Formula	Space group	Functional	Unit cell volume [Å³]	Number of atoms in the cell
sodium silicide (NaSi6)	Cmcm	DFT-PBEsol	527.7	28